At the r²SCAN+rVV10+SOC level, MgAu2SiSe4 (Pmn21) shows a formation energy of -0.5 eV per atom. According to SevenNet-0 (machine-learned potential), Ti2Cr2C3 (C2/m) has a formation energy of -0.6 eV per atom. According to DFT (r2SCAN), OsPtP4 (P21) has a formation energy of -0.6 eV per atom. According to DFT (r2SCAN), TlZr₃O (Cmcm) has a formation energy of -1.2 eV per atom. According to DFT (LDA), LaCsO₂ (P6₃/mmc) (remark: doubtful: it includes the strain energy of another functional's geometry) has a formation energy of -2.9 eV per atom. According to DFT (r2SCAN), Mo₂NbTi₂ (R3̄m) has a formation energy of -0.1 eV per atom. According to PET-OMat-S (machine-learned potential), Al₂NiCo₂Ti (Amm2) has a formation energy of -0.6 eV per atom. At the DFT-PBEsol level, V₂Zr₂SiGe (I4mm) shows a formation energy of -0.8 eV per atom.